| formula | symmetry | theory | result |
|---|---|---|---|
| RbCoPu2S4 | Cmcm | r²SCAN | Co 3d contribution to N(EF) in states per eV per Co atom 0.69; Pu 6d contribution to N(EF) in states per eV per Pu atom 0.11; Pu 5f contribution to N(EF) in states per eV per Pu atom 0.49; S 3p contribution to N(EF) in states per eV per S atom 0.027 |
| ScPdZn | I4mm | r²SCAN | Sc 3d contribution to N(EF) in states per eV per Sc atom 0.47; Pd 4d contribution to N(EF) in states per eV per Pd atom 0.12; Zn 3d contribution to N(EF) in states per eV per Zn atom 0.003 |
| NbWSi4 | C2/m | r²SCAN | Nb 4d contribution to N(EF) in states per eV per Nb atom 0.62; W 5d contribution to N(EF) in states per eV per W atom 0.48; Si 3p contribution to N(EF) in states per eV per Si atom 0.074 |
| NbNi4Zn | F-43m | r²SCAN | Nb 4d contribution to N(EF) in states per eV per Nb atom 0.81; Ni 3d contribution to N(EF) in states per eV per Ni atom 0.65; Zn 3d contribution to N(EF) in states per eV per Zn atom 0.011 |
| Lu5Re2C7 | Cmmm | r²SCAN | Lu 5d contribution to N(EF) in states per eV per Lu atom 0.19; Lu 4f contribution to N(EF) in states per eV per Lu atom 0.005; Re 5d contribution to N(EF) in states per eV per Re atom 0.46; C 2p contribution to N(EF) in states per eV per C atom 0.097 |
| Al5Se8 | F-43m | r²SCAN | Al 3p contribution to N(EF) in states per eV per Al atom 0.055; Se 4p contribution to N(EF) in states per eV per Se atom 0.93 |
| Sc8SbTe3 | Pm | r²SCAN | Sc 3d contribution to N(EF) in states per eV per Sc atom 0.90; Sb 5s contribution to N(EF) in states per eV per Sb atom 0.004; Sb 5p contribution to N(EF) in states per eV per Sb atom 0.040; Te 5s contribution to N(EF) in states per eV per Te atom 0.005; Te 5p contribution to N(EF) in states per eV per Te atom 0.038 |
| CaZn2GaAl | I-4m2 | r²SCAN | Ca 3d contribution to N(EF) in states per eV per Ca atom 0.37; Zn 3d contribution to N(EF) in states per eV per Zn atom 0.010; Ga 4s contribution to N(EF) in states per eV per Ga atom 0.035; Ga 4p contribution to N(EF) in states per eV per Ga atom 0.41; Al 3p contribution to N(EF) in states per eV per Al atom 0.36 |
| Pd7SnBi2P2 | I4/mmm | r²SCAN | Pd 4d contribution to N(EF) in states per eV per Pd atom 0.20; Sn 5s contribution to N(EF) in states per eV per Sn atom 0.036; Sn 5p contribution to N(EF) in states per eV per Sn atom 0.32; Bi 6s contribution to N(EF) in states per eV per Bi atom 0.040; Bi 6p contribution to N(EF) in states per eV per Bi atom 0.48; P 3p contribution to N(EF) in states per eV per P atom 0.39 |
| Ni6RhGa | C2/m | r²SCAN | Ni 3d contribution to N(EF) in states per eV per Ni atom 1.10; Rh 4d contribution to N(EF) in states per eV per Rh atom 0.88; Ga 4s contribution to N(EF) in states per eV per Ga atom 0.051; Ga 4p contribution to N(EF) in states per eV per Ga atom 0.23 |
| Ag8Ga6Sn | R-3 | r²SCAN | Ag 4d contribution to N(EF) in states per eV per Ag atom 0.054; Ga 4s contribution to N(EF) in states per eV per Ga atom 0.096; Ga 4p contribution to N(EF) in states per eV per Ga atom 0.40; Sn 5s contribution to N(EF) in states per eV per Sn atom 0.093; Sn 5p contribution to N(EF) in states per eV per Sn atom 0.41 |
| La4SiAs2S | P2/m | r2SCAN+rVV10 | La 5d contribution to N(EF) in states per eV per La atom 0.12; La 4f contribution to N(EF) in states per eV per La atom 0.024; Si 3p contribution to N(EF) in states per eV per Si atom 0.29; As 4s contribution to N(EF) in states per eV per As atom 0.001; As 4p contribution to N(EF) in states per eV per As atom 0.068; S 3p contribution to N(EF) in states per eV per S atom 0.009 |
| ErZrSb | I4/mmm | r²SCAN | Er 5d contribution to N(EF) in states per eV per Er atom 1.21; Zr 4d contribution to N(EF) in states per eV per Zr atom 1.16; Sb 5s contribution to N(EF) in states per eV per Sb atom 0.012; Sb 5p contribution to N(EF) in states per eV per Sb atom 0.097 |
| Sr3Ta2O2N4 | I4/mmm | r²SCAN | Sr 4d contribution to N(EF) in states per eV per Sr atom 0.11; Ta 5d contribution to N(EF) in states per eV per Ta atom 0.098; O 2p contribution to N(EF) in states per eV per O atom 0.029; N 2p contribution to N(EF) in states per eV per N atom 0.16 |
| Sc7Sb2Te2 | Imm2 | r²SCAN | Sc 3d contribution to N(EF) in states per eV per Sc atom 0.92; Sb 5s contribution to N(EF) in states per eV per Sb atom 0.011; Sb 5p contribution to N(EF) in states per eV per Sb atom 0.051; Te 5s contribution to N(EF) in states per eV per Te atom 0.008; Te 5p contribution to N(EF) in states per eV per Te atom 0.055 |
| Ag5Au4Al2 | P2/m | r²SCAN | Ag 4d contribution to N(EF) in states per eV per Ag atom 0.035; Au 5d contribution to N(EF) in states per eV per Au atom 0.078; Al 3p contribution to N(EF) in states per eV per Al atom 0.30 |
| Pa2CmO6 | P-3m1 | r²SCAN | Pa 6d contribution to N(EF) in states per eV per Pa atom 0.045; Pa 5f contribution to N(EF) in states per eV per Pa atom 1.30; N_6d(EF) of curium in states/(eV·Cm atom) 0.027; N_5f(EF) of curium in states/(eV·Cm atom) 0.019; O 2p contribution to N(EF) in states per eV per O atom 0.016 |
| Sc3AlSi2 | Immm | r²SCAN | Sc 3d contribution to N(EF) in states per eV per Sc atom 0.87; Al 3p contribution to N(EF) in states per eV per Al atom 0.15; Si 3p contribution to N(EF) in states per eV per Si atom 0.12 |
| PdAu5Sn8 | I-4 | r²SCAN | Pd 4d contribution to N(EF) in states per eV per Pd atom 0.21; Au 5d contribution to N(EF) in states per eV per Au atom 0.079; Sn 5s contribution to N(EF) in states per eV per Sn atom 0.097; Sn 5p contribution to N(EF) in states per eV per Sn atom 0.41 |
| CoPdPt2 | R-3m | r²SCAN | Co 3d contribution to N(EF) in states per eV per Co atom 1.19; Pd 4d contribution to N(EF) in states per eV per Pd atom 0.64; Pt 5d contribution to N(EF) in states per eV per Pt atom 0.58 |
| Gd2B3C2 | Cmmm | r²SCAN | Gd 5d contribution to N(EF) in states per eV per Gd atom 0.39; Gd 4f contribution to N(EF) in states per eV per Gd atom 0.035; B 2p contribution to N(EF) in states per eV per B atom 0.12; C 2p contribution to N(EF) in states per eV per C atom 0.14 |
| Tb5Zr3Ni16As12 | P-62m | r²SCAN | Tb 5d contribution to N(EF) in states per eV per Tb atom 0.30; Zr 4d contribution to N(EF) in states per eV per Zr atom 0.68; Ni 3d contribution to N(EF) in states per eV per Ni atom 0.64; As 4s contribution to N(EF) in states per eV per As atom 0.013; As 4p contribution to N(EF) in states per eV per As atom 0.27 |
| YRuSn3 | I4mm | r²SCAN | Y 4d contribution to N(EF) in states per eV per Y atom 0.34; Ru 4d contribution to N(EF) in states per eV per Ru atom 0.60; Sn 5s contribution to N(EF) in states per eV per Sn atom 0.061; Sn 5p contribution to N(EF) in states per eV per Sn atom 0.20 |
| NiCu12Au3 | P4/mmm | r²SCAN | Ni 3d contribution to N(EF) in states per eV per Ni atom 0.46; Cu 3d contribution to N(EF) in states per eV per Cu atom 0.076; Au 5d contribution to N(EF) in states per eV per Au atom 0.058 |
| ScNiIrSi3 | I4/mmm | r²SCAN | Sc 3d contribution to N(EF) in states per eV per Sc atom 0.73; Ni 3d contribution to N(EF) in states per eV per Ni atom 0.21; Ir 5d contribution to N(EF) in states per eV per Ir atom 0.29; Si 3p contribution to N(EF) in states per eV per Si atom 0.19 |
| Mg3RhPt2In3 | P-62m | r²SCAN | Rh 4d contribution to N(EF) in states per eV per Rh atom 0.58; Pt 5d contribution to N(EF) in states per eV per Pt atom 0.17; In 5s contribution to N(EF) in states per eV per In atom 0.099; In 5p contribution to N(EF) in states per eV per In atom 0.48 |
| ZrRuIr2 | P4/mmm | r²SCAN | Zr 4d contribution to N(EF) in states per eV per Zr atom 0.61; Ru 4d contribution to N(EF) in states per eV per Ru atom 1.33; Ir 5d contribution to N(EF) in states per eV per Ir atom 0.76 |
| copper indium ditelluride | Pmn21 | r2SCAN+rVV10 | Cu 3d contribution to N(EF) in states per eV per Cu atom 0.008; In 5s contribution to N(EF) in states per eV per In atom 0.00; In 5p contribution to N(EF) in states per eV per In atom 0.00; Te 5s contribution to N(EF) in states per eV per Te atom 0.00; Te 5p contribution to N(EF) in states per eV per Te atom 0.008 |
| Pt2CdSi | Pmmn | r²SCAN | Pt 5d contribution to N(EF) in states per eV per Pt atom 0.17; Cd 4d contribution to N(EF) in states per eV per Cd atom 0.007; Si 3p contribution to N(EF) in states per eV per Si atom 0.32 |
| KNiUS4 | P21/m | r²SCAN | Ni 3d contribution to N(EF) in states per eV per Ni atom 0.23; U 6d contribution to N(EF) in states per eV per U atom 0.033; U 5f contribution to N(EF) in states per eV per U atom 0.79; S 3p contribution to N(EF) in states per eV per S atom 0.072 |
| TaCoRu | P63/mmc | r²SCAN | Ta 5d contribution to N(EF) in states per eV per Ta atom 0.40; Co 3d contribution to N(EF) in states per eV per Co atom 0.62; Ru 4d contribution to N(EF) in states per eV per Ru atom 0.43 |
| BaMgCu | P-62m | r²SCAN | Ba 5d contribution to N(EF) in states per eV per Ba atom 1.24; Cu 3d contribution to N(EF) in states per eV per Cu atom 0.058 |